DFT results

Calculations on Ba2Pb2Sb2O in I4/mmm with N12 yield a cell volume V of 438.7 Å³, a number of atoms in the cell of 14 and a volume per atom of 31.34 Å³.

With r2SCAN+D3(BJ), we obtain for Ru3Pd2Ge2Si3 in Cmmm a cell volume V (20 atoms) of 266.0 Å³.